With rVV10, we obtain for C4H12Br4FeP [F-43m] (+2% biaxial strain in the (001) plane) a net magnetization of 0.2 μB per atom.

With r²SCAN+U, we obtain for Cs4FeWO8 [P21/m] (remark: the magnetic order is undecided) a net magnetization of 0.0 μB per atom.

Calculations on tetragonal Bi3BrLa4 [I4/mmm] with r²SCAN+rVV10 yield a net magnetization of 0.0 μB per atom.

With r²SCANh, we obtain for alpha-O7P2Sn2 a net magnetization of 0.0 μB per atom.